Q: What does r2SCAN meta-GGA give for Cd3Zn3As4 (P-42m)?
A: The volume of the unit cell (10 atoms) is 229.7 Å³ and the volume per atom is 22.97 Å³.

Q: What does GGA-PBEsol give for MgZnVO4 (Imma)?
A: The volume of the unit cell (Z = 4) is 291.8 Å³.

Task: estimate the GGA-PBEsol result for TaWN2 (P-6).
Answer: unit cell volume 132.7 Å³ and number of atoms in the cell 12

Q: What does r2SCAN+rVV10 give for AgCu3In4Se8 (P1)?
A: The volume of the conventional unit cell is 400.0 Å³ and the number of atoms in the cell is 16.